First-principles data

Task: estimate the HSE (25% exact exchange, 33% in cubic BN) defect energies in mass action result for BP doped to 10^18 cm⁻³ with beryllium, grown at 1100 °C in 10^−3 bar of hydrogen with the anion chemical potential a fraction 0.35 of the way from the anion-poor to the anion-rich limit, and subsequently annealed at 575 °C.
Answer: log10 of the holes per cm³ 17.77 and supersaturation -0.508 eV

Q: What does HSE (25% exact exchange in Si, 33% in Ge) defect energies with mass action give for Ge_(1−x)Si_x (x = 50%) doped with 10^19.5 cm⁻³ Ga and grown at 900 °C?
A: The log10 of the holes per cm³ is 19.50 and the supersaturation is -0.394 eV.

Q: What does our DFT code (r2SCAN) give for Si with 30% Ge, doped with 10^19.6 cm⁻³ Ga and 10^16 cm⁻³ P, grown at 900 °C with 10^0 bar of hydrogen, annealed at 625 °C?
A: The log10 of the holes per cm³ is 19.60, the acceptor level is 0.0304 eV, the log10 of the solubility per cm³ is 20.50 and the supersaturation is -0.383 eV.

Task: estimate the VASP (PBEsol with hybrid band edges) result for SnSe, doped with 10^19.9 cm⁻³ Na, grown at 700 °C with anion share 1.
Answer: log10 of the holes per cm³ 19.98, log10 of the compensating charge per cm³ 16.3, log10 of the solubility per cm³ 20.44 and supersaturation -0.236 eV

Task: estimate the HSE06 defect energies in mass action result for WS2 doped to 10^20.17 cm⁻³ with niobium, grown at 950 °C in 10^−3.5 bar of hydrogen with the anion chemical potential a fraction 0.6 of the way from the anion-poor to the anion-rich limit, and subsequently annealed at 600 °C (remark: hydrogen from H2 or its compound with the anion, whichever gives it the lower chemical potential).
Answer: log10 of the holes per cm³ 19.32 and supersaturation -0.284 eV

Q: What does VASP (PBEsol with hybrid band edges) give for B-doped diamond (C) grown at 1700 °C with a dopant concentration of 10^19 cm⁻³?
A: The log10 of the holes per cm³ is 16.64, the acceptor level is 0.382 eV and the supersaturation is -0.515 eV.

Task: estimate the VASP (PBEsol) result for GaAs doped to 10^19.3 cm⁻³ with zinc, grown at 900 °C in 10^−3 bar of hydrogen with the anion chemical potential a fraction 0.45 of the way from the anion-poor to the anion-rich limit, and subsequently annealed at 350 °C.
Answer: log10 of the holes per cm³ 19.30, acceptor level 0.0212 eV, log10 of the compensating charge per cm³ 14.22 and supersaturation -0.727 eV

Q: What does VASP (PBEsol with hybrid band edges) give for BAs, doped with 10^18 cm⁻³ Be, grown at 900 °C with anion share 1?
A: The log10 of the holes per cm³ is 17.85, the acceptor level is 0.0474 eV, the log10 of the solubility per cm³ is 19.22 and the supersaturation is -0.574 eV.

Q: What does our DFT code (r2SCAN) give for (Cd, O)-codoped GaSe (10^16.6 and 10^16 cm⁻³, respectively) grown at 900 °C and an anion share of 1?
A: The log10 of the holes per cm³ is 16.44, the log10 of the compensating charge per cm³ is 14 and the supersaturation is -0.406 eV.

Task: estimate the VASP (PBEsol with hybrid band edges) result for CuI grown in a hydrogen ambient (10^0 bar, 350 °C, anion share 0.8) with Li at a doping level of 10^15.5 cm⁻³ (remark: hydrogen from H2 or its compound with the anion, whichever gives it the lower chemical potential).
Answer: log10 of the holes per cm³ 19.21, acceptor level 0.150 eV, log10 of the solubility per cm³ 21.44 and supersaturation -0.734 eV

Task: estimate the VASP (PBEsol) result for phosphorus-doped ZnTe with a dopant concentration of 10^17.9 cm⁻³, grown at 700 °C and anion share 0.1.
Answer: log10 of the holes per cm³ 17.81, log10 of the compensating charge per cm³ 12.21, log10 of the solubility per cm³ 20.05 and supersaturation -0.848 eV

Task: estimate the VASP (PBEsol) result for copper-doped ZnTe with a dopant concentration of 10^17.55 cm⁻³, grown at 800 °C and anion share 0.85.
Answer: log10 of the holes per cm³ 18.85, log10 of the compensating charge per cm³ 12.21, log10 of the solubility per cm³ 20.43 and supersaturation -0.984 eV

Task: estimate the HSE (25% exact exchange in Si, 33% in Ge) defect energies with mass action result for Ga-doped Ge (10^20.21 cm⁻³) grown at 800 °C.
Answer: log10 of the holes per cm³ 20.21 and supersaturation -0.309 eV

Task: estimate the VASP (PBEsol with hybrid band edges) result for magnesium-doped GaAs with a dopant concentration of 10^17.2 cm⁻³, grown at 520 °C and anion share 0.9.
Answer: log10 of the holes per cm³ 17.17, log10 of the compensating charge per cm³ 14.67 and supersaturation -0.178 eV

Task: estimate the VASP (PBEsol with hybrid band edges) result for Ge_(1−x)Si_x (x = 5%) doped with 10^20.15 cm⁻³ Ga and grown at 650 °C.
Answer: log10 of the holes per cm³ 20.15, log10 of the compensating charge per cm³ 13.75 and supersaturation -0.148 eV

Task: estimate the HSE06 defect energies in mass action result for aluminum-doped 4H-SiC with a doping concentration of 10^19.2 cm⁻³, annealed at 1200 °C after growth at 1600 °C, an anion share of 1 and a hydrogen pressure of 10^−1 bar (remark: hydrogen from H2 or its compound with the anion, whichever gives it the lower chemical potential).
Answer: log10 of the holes per cm³ 18.01, log10 of the compensating charge per cm³ 14.95 and supersaturation -0.184 eV

Q: What does VASP (PBEsol with hybrid band edges) give for lithium-doped ZnSe with a dopant concentration of 10^16.89 cm⁻³, grown at 1000 °C and anion share 0.9?
A: The log10 of the holes per cm³ is 16.73, the log10 of the compensating charge per cm³ is 16.01 and the supersaturation is -0.952 eV.

Task: estimate the DFT code (r2SCAN) result for a 4H-SiC crystal grown in hydrogen (10^−1 bar, 1700 °C, anion share 1) with Al incorporated at 10^18.8 cm⁻³ (remark: hydrogen from H2 or its compound with the anion, whichever gives it the lower chemical potential).
Answer: log10 of the holes per cm³ 18.08, acceptor level 0.160 eV, log10 of the compensating charge per cm³ 12.51 and supersaturation -1.04 eV

Task: estimate the VASP (PBEsol with hybrid band edges) result for SnS, doped with 10^19.6 cm⁻³ Tl, grown at 700 °C with anion share 1 and 10^−2.5 bar of hydrogen, annealed at 275 °C (remark: hydrogen from H2 or its compound with the anion, whichever gives it the lower chemical potential).
Answer: log10 of the holes per cm³ 19.95 and log10 of the compensating charge per cm³ 15.02

Q: What does VASP (PBEsol) give for InP, doped with 10^17.05 cm⁻³ Zn, grown at 800 °C with anion share 0.7?
A: The log10 of the holes per cm³ is 17.03, the log10 of the compensating charge per cm³ is 14.62, the log10 of the solubility per cm³ is 19.32 and the supersaturation is -0.611 eV.

Q: What does VASP (PBEsol) give for magnesium-doped GaP with a dopant concentration of 10^16.8 cm⁻³, grown at 620 °C and anion share 0.8?
A: The log10 of the holes per cm³ is 16.79, the acceptor level is 0.0392 eV and the supersaturation is -0.439 eV.

Q: What does VASP (PBEsol with hybrid band edges) give for 850 °C-grown Si with 10^15/cm³ B doping and 10^19.2/cm³ C co-doping?
A: The log10 of the holes per cm³ is 15.00 and the supersaturation is 1.18 eV.

Task: estimate the VASP (PBEsol with hybrid band edges) result for ZnTe, doped with 10^16 cm⁻³ Ag, grown at 1000 °C with anion share 0.9 and 10^0 bar of hydrogen, annealed at 700 °C.
Answer: log10 of the holes per cm³ 17.80, log10 of the compensating charge per cm³ 15.02 and supersaturation -1.27 eV

Q: What does VASP (PBEsol with hybrid band edges) give for GaAs, doped with 10^19 cm⁻³ Be, grown at 600 °C with anion share 0.5?
A: The log10 of the holes per cm³ is 19.00, the log10 of the solubility per cm³ is 19.55 and the supersaturation is -0.196 eV.

Task: estimate the VASP (PBEsol) result for lithium-doped CdTe with a dopant concentration of 10^19.3 cm⁻³, grown at 1000 °C and anion share 1.
Answer: log10 of the holes per cm³ 19.35, acceptor level 0.0498 eV, log10 of the solubility per cm³ 21.42 and supersaturation -0.545 eV

Q: What does our DFT code (r2SCAN) give for cadmium-doped GaSb with a dopant concentration of 10^18.82 cm⁻³, grown at 550 °C and anion share 0.45?
A: The log10 of the holes per cm³ is 18.89, the acceptor level is 0.0120 eV and the supersaturation is -0.420 eV.

Q: What does VASP (PBEsol with hybrid band edges) give for Ga-doped 4H-SiC (10^19.4 cm⁻³) grown at 2200 °C with an anion share of 1?
A: The log10 of the holes per cm³ is 15.86 and the supersaturation is -0.0546 eV.